Simulation summary

Calculations on rhombohedral AlPd$_4$Sc$_2$Y (R$\bar{3}$m, No. 166) with r2SCAN yield an intensity reflection coefficient at 450 nm of 39 %, an intensity reflection coefficient at 550 nm of 47 %, an intensity reflection coefficient at 633 nm of 57 % and an intensity reflection coefficient at 650 nm of 59 %.